hureaulite (Mn5(HPO4)2(PO4)2·4H2O) by r2SCAN+U -> E_form -1.9 eV/atom